Computed values

Compound, Space group, Method, Bulk modulus K under hydrostatic loading [GPa]
CaMo2O4, No. 227, "r2SCAN+U, under hydrostatic pressure", 140